DFT results

tetragonal Hf2GeSiO8 [#82], (001) plane strained biaxially by +0.5% by SCAN (remark: doubtful) => directionally averaged hole effective mass (harmonic mean) 1.491 m0
tetragonal Ca2SrTi2O7 [#139] by r2SCAN meta-GGA => directionally averaged hole effective mass (harmonic mean) 1.289 m0